Calculations on Zn incorporated on the Ga sublattice next to Fe incorporated on the Ga sublattice in beta-Ga$_{2}$O$_{3}$ with PBE0 yield a transition level ε(+1/+2) measured from the VBM of 0.71 eV, a transition level ε(0/+1) measured from the VBM of 1.03 eV and an acceptor ionization energy (-1/0) of 1.67 eV. With r2SCAN meta-GGA, we obtain for Mo incorporated on the Ti site in amorphous O$_{66.67}$Ti$_{33.33}$ (mean across sites) (remark: the same calculation in HSE06 failed its lab check; a learned potential made the glass) a transition level ε(+1/+2) measured from the VBM of 2.21 eV, a transition level ε(0/+1) measured from the VBM of 2.60 eV and an acceptor ionization energy (-1/0) of 2.94 eV. Calculations on interstitial vanadium in αII-O$_{5}$PV with r2SCAN+rVV10 with HSE06 band edges (remark: further charges may be stable) yield a transition level ε(+1/+2) measured from the VBM of 1.73 eV and a transition level ε(+1/+2) measured down from the CBM of 1.38 eV. With r2SCAN with HSE06 band edges, we obtain for Si vacancy in Cd3SiO5 (space group P4/nmm) (remark: further charges may be stable) a transition level ε(0/+1) measured from the VBM of 1.69 eV, a donor ionization energy (0/+1) of 0.82 eV, a transition level ε(-2/0) measured from the VBM of 2.33 eV and a transition level ε(-2/0) measured down from the CBM of 0.19 eV. With HSE06 hybrid DFT, we obtain for W incorporated on the Ta sublattice in MgO$_{6}$Ta$_{2}$ (space group P4$_{2}$/mnm) a transition level ε(0/+1) measured from the VBM of 3.09 eV, a donor ionization energy (0/+1) of 1.32 eV, an acceptor ionization energy (-1/0) of 3.79 eV, a transition level ε(-1/0) measured down from the CBM of 0.62 eV, a transition level ε(-2/-1) measured from the VBM of 3.93 eV and a transition level ε(-2/-1) measured down from the CBM of 0.47 eV. With r2SCAN with HSE06 band edges, we obtain for interstitial Ta in M'-O$_{4}$TaY a transition level ε(+1/+2) measured from the VBM of 3.58 eV, a transition level ε(+1/+2) measured down from the CBM of 2.09 eV, a transition level ε(0/+1) measured from the VBM of 4.44 eV, a donor ionization energy (0/+1) of 1.24 eV, an acceptor ionization energy (-1/0) of 4.73 eV and a transition level ε(-1/0) measured down from the CBM of 0.95 eV. With HSE06 hybrid DFT, we obtain for C incorporated on the As sublattice next to C incorporated on the As sublattice in zinc-blende AlAs (space group F$\bar{4}$3m) (remark: at or just beyond a band edge in HSE06) a transition level ε(-2/-1) measured from the VBM of -0.04 eV and a transition level ε(-2/-1) measured down from the CBM of 2.13 eV. With HSE06 hybrid DFT, we obtain for Nb on Zr's site in orthorhombic-I ZrO2 (space group Pbca) a transition level ε(0/+1) measured from the VBM of 3.74 eV, a donor ionization energy (0/+1) of 1.63 eV, an acceptor ionization energy (-1/0) of 4.33 eV and a transition level ε(-1/0) measured down from the CBM of 1.05 eV.